| formula | symmetry | theory | remark | result | experiment |
|---|---|---|---|---|---|
| Cs2PoCl6 | Fm-3m | r2SCAN+rVV10 | - | energy above hull 0.0 meV/atom; cohesive energy 3.02 eV/atom; density 3.99 g/cm³; formation energy with spin-orbit coupling -1.639 eV/atom | density = 3.82 g/cm³ (face-centered cubic) |
| trigonal NTi$_6$ | P$\bar{3}$1m | PBEsol | without LO-TO splitting | top optical phonon 575 cm⁻¹ | - |